| crystal | symmetry | case | method | median free path (heat carriers) [nm] | median speed (heat carriers) [km/s] | median lifetime (heat carriers) [ps] |
|---|---|---|---|---|---|---|
| Mg₂CoV₂O₈ | Cmce | at 600 K | r2SCAN+U | 17 | 3.8 | 5.0 |
| KLiSi₂O₅ | P2₁ | at 300 K | r2SCAN | 3.5 | 2.5 | 1.6 |
| SrPdTeO6 | P312 | at 300 K | r2SCAN | 33 | 2.7 | 13 |
| MgBe₂As₂ | P-3m1 | at 300 K | r2SCAN | 23 | 3.0 | 7.8 |
| Cu₃MoS₄ | P-43m | at 600 K | r2SCAN | 19 | 1.9 | 9.9 |
| HfSeS | P2₁/m | at 300 K | r2SCAN+rVV10 | 67 | 2.7 | 24 |
| Cu2MnSiTe4 | I-42m | at 300 K | r2SCAN+rVV10 | 110 | 1.9 | 59 |
| silicon telluride (Si₂Te₃) | P-31m | at 300 K | r2SCAN+rVV10 | 48 | 2.0 | 19 |